First-principles data

Crystal & Space group & Case & Theory & Remark & Result \\
\hline
beta-gallia & - & N–vacancy complex ($\mathrm{N_{O}}$–$\mathrm{Vac_{Ga}}$) & r2SCAN & N_O–v_Ga can rearrange into a lower defect & metastable (3+/2+) thermodynamic transition level above the valence band edge 1.53 eV; metastable (0/-) thermodynamic transition level above the valence band edge 2.02 eV; metastable (-/2-) thermodynamic transition level above the valence band edge 1.88 eV; metastable (2-/3-) thermodynamic transition level above the valence band edge 1.91 eV \\
ordered Hf$_{0.5}$Zr$_{0.5}$O$_{2}$ & Pc & Sr–Y complex ($\mathrm{Sr_{Hf}}$–$\mathrm{Y_{Zr}}$), ordered alloy & HSE06 & - & metastable (-/2-) thermodynamic transition level above the valence band edge 1.60 eV; metastable (-/2-) thermodynamic transition level below the conduction band edge 3.98 eV; metastable (2-/3-) thermodynamic transition level above the valence band edge 1.13 eV; metastable (2-/3-) thermodynamic transition level below the conduction band edge 4.45 eV \\